DFT results

| formula | space group | theory | heat of formation [eV atom⁻¹] |
|---|---|---|---|
| Tm₂AlB₆ | Pbam, orthorhombic | r2SCAN meta-GGA | -0.64 |
| La₃Th₅P₈ | R-3m, rhombohedral | r2SCAN meta-GGA | -1.79 |
| Ba₂PtTiO₆ | Fm-3m, cubic | HSE06 hybrid DFT | -2.37 |
| CsHg₄P₃ | Amm2, orthorhombic | r2SCAN meta-GGA | 0.03 |
| NiCrS2 | R3m | r2SCAN+rVV10 | -0.73 |
| Ta₃In | P4/mmm, tetragonal | DFT (PBEsol) | 0.02 |
| Ba2CuUO6 | I4/m | r2SCAN+rVV10 | -2.89 |
| ZrWN | P4/nmm, tetragonal | DFT (PBE) | -0.17 |
| HfS2 | P-3m1 | r2SCAN meta-GGA | -1.80 |
| PbHfO₃ | Ima2, orthorhombic | r2SCAN meta-GGA | -2.76 |
| LiRu₂Sn | Fm-3m, cubic | r2SCAN meta-GGA | 0.06 |
| La₂FeAs₄ | P2₁, monoclinic | r2SCAN meta-GGA | -1.00 |